Simulation summary

crystal	space group	method	result
hexagonal Ga2Rb3F9	P6_3/mmc	r2SCAN shifted to the HSE06 gap	long-wavelength refractive index 1.42; ion-clamped dielectric constant 2.01; refractive index at a wavelength of 589 nm 1.42; Δn(λ → ∞) 0.007; Δn at 589 nm 0.007; Abbe's number 100
orthorhombic Cd2BaO3	Pmmn	r2SCAN shifted to the HSE06 gap	long-wavelength refractive index 2.10; ion-clamped dielectric constant 4.41; refractive index at a wavelength of 589 nm 2.21; Δn(λ → ∞) 0.050; Δn at 589 nm 0.045; photon energy at which the direct absorption coefficient reaches 1 μm⁻¹ 2.53 eV
trigonal MnCdMgF6	P-31c	r2SCAN+U shifted to the HSE06 gap	long-wavelength refractive index 1.49; ion-clamped dielectric constant 2.22; refractive index at a wavelength of 589 nm 1.50; Δn(λ → ∞) 0.025; Δn at 589 nm 0.026; Abbe's number 71
monoclinic Pu2AcK3S6	C2/m	r2SCAN+rVV10 shifted to the HSE06 gap	long-wavelength refractive index 2.10; ion-clamped dielectric constant 4.40; refractive index at a wavelength of 589 nm 2.19; Δn(λ → ∞) 0.172; Δn at 589 nm 0.235; photon energy at which the direct absorption coefficient reaches 1 μm⁻¹ 2.72 eV
Cs2ZrGe2O7	C2/c	r2SCAN shifted to the HSE06 gap	long-wavelength refractive index 1.80; ion-clamped dielectric constant 3.22; refractive index at a wavelength of 589 nm 1.82; Δn(λ → ∞) 0.063; Δn at 589 nm 0.068; Abbe's number 47
triclinic Mo2ULi2O10	P-1	r2SCAN shifted to the HSE06 gap + SOC	long-wavelength refractive index 1.88; ion-clamped dielectric constant 3.53; refractive index at a wavelength of 589 nm 1.92; Δn(λ → ∞) 0.062; Δn at 589 nm 0.066; Abbe's number 31
hexagonal MoCaN2	P6_3/mmc	r2SCAN shifted to the HSE06 gap	long-wavelength refractive index 3.43; ion-clamped dielectric constant 11.8; refractive index at a wavelength of 589 nm 4.17; Δn(λ → ∞) 0.814; Δn at 589 nm 1.567; photon energy at which the direct absorption coefficient reaches 1 μm⁻¹ 1.74 eV
hexagonal CuBiO2	P6_3/mmc	r2SCAN shifted to the HSE06 gap + SOC	long-wavelength refractive index 2.45; ion-clamped dielectric constant 6.00; refractive index at a wavelength of 589 nm 2.69; Δn(λ → ∞) 0.166; Δn at 589 nm 0.247; photon energy at which the direct absorption coefficient reaches 1 μm⁻¹ 2.33 eV